DFT results

Task: estimate the EAM (force field) result for Pt₃Cu₄ [R3m, No. 160].
Answer: unit cell volume (hexagonal axes) 273.3 Å³ and number of formula units Z 3

Q: What does r²SCAN give for NaIrO3 [Pm-3m]?
A: The unit cell volume is 57.20 Å³ and the number of formula units Z is 1.

Q: What does r²SCAN give for Hf4Al4C5 [P-6m2]?
A: The unit cell volume (13 atoms) is 171.7 Å³.

Q: What does GGA-PBEsol give for 2-MnP4 [P-1]?
A: The unit cell volume is 142.5 Å³ and the number of formula units Z is 2.

Task: estimate the vdW-DF-cx result for Re2S3Se [Cm].
Answer: unit cell volume 216.8 Å³, number of atoms in the cell 12 and volume per atom 18.07 Å³

Task: estimate the HSE result for Au₂GeSe₃ [Imm2, No. 44].
Answer: unit cell volume 304.3 Å³, number of formula units Z 2 and volume per atom 25.36 Å³

Q: What does r2SCAN+D3(BJ) give for CuAgBrCl₃ [P1, No. 1]?
A: The unit cell volume is 280.3 Å³ and the number of atoms in the cell is 12.

Q: What does GGA-PBEsol give for Ru₃Co₂NiCu₂ [C222, No. 21]?
A: The unit cell volume is 188.1 Å³ and the number of formula units Z is 2.

Task: estimate the EAM (force field) result for TaPt [P4/mmm, No. 123] (remark: doubtful: it relaxed to a cell whose proportions differ from the given one's by over 8%).
Answer: unit cell volume 33.16 Å³ and number of atoms in the cell 2

Q: What does r²SCAN give for KAuCdSe2 [P2/c]?
A: The unit cell volume (10 atoms) is 288.7 Å³ and the volume per atom is 28.87 Å³.

Task: estimate the r²SCAN result for Hf2ZrGeO8 [P2].
Answer: unit cell volume (Z = 1) 157.0 Å³

Task: estimate the r²SCAN result for HfNb3Ru2 [P4/mmm].
Answer: unit cell volume 103.0 Å³, number of atoms in the cell 6 and volume per atom 17.17 Å³

Task: estimate the GGA-PBEsol result for MgTe [F-43m].
Answer: unit cell volume (Z = 4) 266.5 Å³ and volume per atom 33.32 Å³

Q: What does MACE-MPA-0 (machine-learned potential) give for Gd2SCl4 [C2/c]?
A: The unit cell volume is 682.2 Å³ and the number of atoms in the cell is 28.

Q: What does GGA-PBE give for LaYO₃ [P3m1, No. 156]?
A: The unit cell volume (Z = 1) is 76.33 Å³.

Q: What does HSE give for LiMgSeI [R3m, No. 160]?
A: The unit cell volume (hexagonal axes, Z = 3) is 345.3 Å³ and the volume per atom is 28.77 Å³.

Task: estimate the r²SCAN result for Li₃PSe₄ [Pmn2₁, No. 31].
Answer: unit cell volume (16 atoms) 371.0 Å³ and volume per atom 23.19 Å³

Q: What does GGA-PBEsol give for Fe₃Cu₃Sb₂ [P4̄m2, No. 115]?
A: The unit cell volume is 109.0 Å³, the number of atoms in the cell is 8 and the volume per atom is 13.63 Å³.

Task: estimate the GGA-PBE result for CsCl-type LiPb.
Answer: unit cell volume 45.58 Å³, number of atoms in the cell 2 and volume per atom 22.79 Å³

Q: What does HSE give for Sc₂V₃O₆ [C2/m, No. 12]?
A: The unit cell volume (22 atoms) is 239.6 Å³.

Q: What does r²SCAN give for Hf₃VN [C2/m, No. 12]?
A: The unit cell volume is 339.2 Å³ and the number of formula units Z is 4.

Task: estimate the PET-OMat-S (machine-learned potential) result for Rh₄PbAs [R3̄m, No. 166].
Answer: unit cell volume (hexagonal axes, 18 atoms) 321.2 Å³ and volume per atom 17.84 Å³

Q: What does PET-OMat-S (machine-learned potential) give for Co₄HfZrSi₄ [C2/m, No. 12]?
A: The unit cell volume is 269.1 Å³ and the number of atoms in the cell is 20.

Task: estimate the r²SCAN result for Mn₄Fe₂Pd₂Co₃Ni [I4mm, No. 107].
Answer: unit cell volume 308.8 Å³ and number of atoms in the cell 24

Task: estimate the r2SCANh result for Zn₂HfO₄ [C2/m, No. 12].
Answer: unit cell volume (14 atoms) 177.4 Å³

Task: estimate the r2SCAN+rVV10 result for Hf(CN₂)₂ [C2/c, No. 15].
Answer: unit cell volume (Z = 4) 426.7 Å³

Q: What does MACE-MPA-0 (machine-learned potential) give for Ni [I4/mmm]?
A: The unit cell volume is 21.83 Å³ and the number of atoms in the cell is 2.

Task: estimate the PET-OMAD-S (machine-learned potential) result for SrAgSeCl [P4/nmm, No. 129].
Answer: unit cell volume (8 atoms) 184.8 Å³ and volume per atom 23.10 Å³

Q: What does r²SCAN give for LiCl [P4₂/mnm, No. 136]?
A: The unit cell volume is 170.2 Å³, the number of atoms in the cell is 8 and the volume per atom is 21.27 Å³.

Q: What does PET-OMat-S (machine-learned potential) give for In₃Ag₂Co₂Sb₃ [P3m1, No. 156]?
A: The unit cell volume is 219.7 Å³, the number of formula units Z is 1 and the volume per atom is 21.97 Å³.

Task: estimate the GGA-PBE result for GaAl2N3 [I-4m2].
Answer: unit cell volume (Z = 2) 132.5 Å³

Task: estimate the r²SCAN result for CsLi₂Cl₃ [Imm2, No. 44].
Answer: unit cell volume (Z = 2) 305.2 Å³